Zr3Co2In3 [P-62m] by DFT-PBEsol => unit-cell volume (Z = 1) 146.7 Å³
BaCuAs [I41md] by DFT-r2SCAN => unit-cell volume (12 atoms) 298.8 Å³
GdMg8 [P-3m1] by DFT-PBE => unit-cell volume 434.3 Å³, number of atoms in the cell 18
GeSi3C4 [Pmm2] by r²SCAN+D3(BJ) => unit-cell volume 84.87 Å³, number of formula units Z 1, volume per atom 10.61 Å³
Ga2AlB2N5 [Cm] by DFT (LDA) => unit-cell volume (Z = 2) 172.6 Å³
Li2TaNbO6 [R3] by PET-OMat-S (machine-learned potential) => unit-cell volume (hexagonal axes, 30 atoms) 327.9 Å³, volume per atom 10.93 Å³
ZrTaSn2Te8 [P2/m] by r²SCAN+D3(BJ) => unit-cell volume 379.4 Å³, number of formula units Z 1, volume per atom 31.62 Å³
HfSn3S8 [R-3m] by DFT-r2SCAN => unit-cell volume (hexagonal axes) 848.0 Å³, number of atoms in the cell 36, volume per atom 23.56 Å³
CuAlTe2 [I-42d] by BEEF-vdW => unit-cell volume 459.1 Å³, number of formula units Z 4
Ti2ZrAl5 [I4/mmm] by DFT (LDA) => unit-cell volume (Z = 2) 255.1 Å³, volume per atom 15.94 Å³
NaLi5H4At2 [C222] by PET-MAD-S 1.6 (machine-learned potential) => unit-cell volume 386.4 Å³, number of formula units Z 2
lead(IV) sulfide [I4/mcm] by DFT (LDA) => unit-cell volume (12 atoms) 267.5 Å³
Y4Co3NiSn2 [Cm] by PET-OMat-S (machine-learned potential) => unit-cell volume 406.2 Å³, number of formula units Z 2
SrCePt2As2 [P-3m1] by DFT-r2SCAN => unit-cell volume 136.1 Å³, number of atoms in the cell 6
LiSc2BiO6 [R3] by DFT-HSE06 => unit-cell volume (hexagonal axes) 356.9 Å³, number of formula units Z 3, volume per atom 11.90 Å³
MgZn3Se3Te [Cm] by DFT-PBEsol => unit-cell volume 394.9 Å³, number of formula units Z 2, volume per atom 24.68 Å³
wurtz-stannite Li2CdSnS4 by PET-OMAD-S (machine-learned potential) => unit-cell volume 357.4 Å³, number of formula units Z 2
CsRbNa2H4O4 [Cm] by DFT-PBE => unit-cell volume 446.0 Å³, number of formula units Z 2, volume per atom 18.58 Å³
BaGa5 [P6/mmm] by DFT-PBEsol => unit-cell volume 131.7 Å³, number of atoms in the cell 6, volume per atom 21.96 Å³
Ca2LaTaO6 [C2/m] by DFT-PBEsol => unit-cell volume 281.4 Å³, number of formula units Z 2
B5N2P2As [R3m] by r²SCAN+SOC => unit-cell volume (hexagonal axes) 294.3 Å³, number of atoms in the cell 30
K3TlZn2Si2Te8 [P222] by DFT-HSE06 => unit-cell volume 514.7 Å³, number of formula units Z 1, volume per atom 32.17 Å³
Na4BaSb2 [R-3m] by DFT-PBEsol => unit-cell volume (hexagonal axes) 647.3 Å³, number of formula units Z 3
LaPdSi2 [Cmcm] by DFT-r2SCAN => unit-cell volume (16 atoms) 315.2 Å³, volume per atom 19.70 Å³